| Compound | Symmetry | Case | Functional | Result |
|---|---|---|---|---|
| HfAuIn | P-6m2 | (11-20) surface, 11.7 Å film | hybrid DFT (HSE06) | calculated band gap 0.00 eV |
| TcMg2SrN4 | Pmn2_1 | - | DFT (r2SCAN) | electron density of states mass 4.5 m_e; effective density of conduction states at 300 K 2.4e+20 per cm³; distance to the next conduction band of its spin 0.00 eV; hole mass 5.3 m_e; hole density of states mass 9.0 m_e; effective density of valence states at 300 K 6.8e+20 per cm³ |